Simulation summary

r2SCAN+rVV10 predicts that Pb2TeBr2 in P-3m1 has a unit-cell volume (5 atoms) of 173.8 Å³.
optPBE-vdW gives Nb3SeS5 in R3 a unit cell volume (hexagonal axes) of 556.5 Å³, a number of atoms in the cell of 27 and a volume per atom of 20.61 Å³.
rev-vdW-DF2 gives Ge2S3Se in P3m1 a cell volume of 123.4 Å³ and a number of formula units Z of 1.
DFT-r2SCAN predicts that Au5Ga2Sn2 in C2/m has a volume of the conventional unit cell of 389.5 Å³ and a number of atoms in the cell of 18.
DFT-r2SCAN gives dimorphite (tetraarsenic trisulfide) a unit cell volume (28 atoms) of 817.3 Å³ and a volume per atom of 29.19 Å³.
DFT-r2SCAN predicts that zircon-type lutetium arsenate has a unit cell volume of 301.7 Å³ and a number of formula units Z of 4.
DFT-r2SCAN predicts that LiMn3Te4 in Pm-3m has a volume of the conventional unit cell of 193.5 Å³ and a number of formula units Z of 1.
revTPSS gives TaGe in F-43m a conventional cell volume of 194.7 Å³ and a number of atoms in the cell of 8.